DFT results

tetragonal CaFeCoGe₂ in I4̄m2; DFT-r2SCAN; states at the Fermi level per eV per atom of its element (Ca 3d) 0.28; states at the Fermi level per eV per atom of its element (Fe 3d) 0.96; states at the Fermi level per eV per atom of its element (Co 3d) 0.69; states at the Fermi level per eV per atom of its element (Ge 4s) 0.014; states at the Fermi level per eV per atom of its element (Ge 4p) 0.16
KNa2BO3 in Pmmn, Be on B's site; r2SCAN with HSE06 band edges (remark: further charges may be stable); emission width at 300 K (electron capture at charge 0) 0.76 eV
monoclinic LaAlTe₂ in Pm, evaluated at temperature T = 300 K; r2SCAN+rVV10; frequency below which heat is carried (50%) 55 cm-1; frequency below which heat is carried (90%) 109 cm-1
triclinic C₈H₇IO₂Ru in P1̄; GW (G0W0@r2SCAN); calculated smallest direct gap 4.682 eV
rhombohedral ordered Mg₀.₅Cd₀.₅Te₀.₅Se₀.₅ in R3m, Al_Mg center, at the defect's most favorable μ limit; r2SCAN+rVV10 with HSE06 band edges (remark: further charges may be stable); formation energy with Fermi level in mid gap 0.30 eV
SrMg2Sb2O8 in R-3; MACE-MPA-0 (machine-learned potential); volume 14.0 Å³/atom
hexagonal VRuAs in P6̄2m; r2SCAN+SOC; orbital moments (spins along a, Ru) 0.007 μB; orbital moments (spins along [120], Ru) 0.002 μB
tetragonal Hf₂TiGa in P4/mmm; DFT-r2SCAN; interband ε2 (3 eV) 14; interband ε2 (5 eV) 8.8
rhombohedral Hf₄Co₂Cu in R3̄m, uniaxial strain ∥ [0001]: -1.2%; DFT-r2SCAN; mean transverse strain 0.419 %
Cd(C2H6OS)2(SCN)2 in P-1, electrons; r2SCAN+SOC; highest power factor over relaxation time (300 K) 10 ×10¹⁰ W/(m K² s); highest power factor over relaxation time (600 K) 16 ×10¹⁰ W/(m K² s); highest power factor over relaxation time (900 K) 19 ×10¹⁰ W/(m K² s)
perovskite SmScO₃, evaluated at temperature T = 600 K; DFT-r2SCAN; frequency below which heat is carried (50%) 58 cm-1; frequency below which heat is carried (90%) 285 cm-1
monoclinic ZrO2 in P21/c, Ta on Zr's site next to a vacancy of Zr; DFT-r2SCAN (remark: the host may rearrange around Ta_Zr–v_Zr(0)); transition level above valence band (0/-3) 1.05 eV
La4Ge2SSe in Cmmm, at 0.5 GPa; DFT-HSE06; density of states within about 0.2 eV of the Fermi level 0.169 states/eV per atom
amorphous Hf47Ta33Si20 oxide; r2SCAN with HSE06's shift (remark: a learned potential made the glass); calculated Tauc gap 4.995 eV; refractive index at 633 nm 1.953
hexagonal NaCaLuH₆ in P6̄, (0001) biaxial strain, ε∥ = -1.5%, ε⊥ = 0; DFT-PBEsol; energy relative to the unstrained cell 1.872 meV/atom; mean in-plane stress, positive in tension -1.958 GPa
ScIn in P4/mmm; the RPA on formation and cohesion (on r2SCAN's orbitals); cohesive energy by the RPA 3.67 eV per atom
orthorhombic CaMnSiO₄ in Cmcm; r2SCAN+U; field gradient Vzz (Ca) 1.62 ×10²¹ V/m²; field gradient's asymmetry (Ca) 0.25; quadrupole coupling size (Ca) 1.60 MHz; highest NQR line (Ca) 0.340 MHz; field gradient Vzz (Mn) -7.78 ×10²¹ V/m²; field gradient's asymmetry (Mn) 0.74
Ta3TiCu6Ga2 in Cm; DFT-r2SCAN; density of states within about 0.4 eV of the Fermi level 0.811 states/eV per atom; energy of mixing from Ti2Cu3Ga and Ta2Cu3Ga in the Cmmm structure 20.53 meV/atom
tetragonal LaAcNpN₄ in I4mm; DFT-r2SCAN; distance to the next valence band of its spin 0.00 eV
HfMn10Si2 in Cmcm; DFT-r2SCAN; states at the Fermi level 0.58 per eV per atom
monoclinic AgMn₂GaTe₄ in C2; r2SCAN+rVV10; net magnetic moment 0.00 μB/atom
monoclinic In₇Cr₉S₂₄ in Cm; DFT-r2SCAN; electron mass (at 16° from the normal to the ab plane) 0.38 m_e; electron mass (at 16° from a) 0.67 m_e; electron mass (along b) 5.4 m_e
CaTiNi2 in P4/mmm; DFT-HSE06; calculated band gap 0.00 eV
Pb2GeSn in R-3m; DFT-PBEsol; volume 34.8 Å³/atom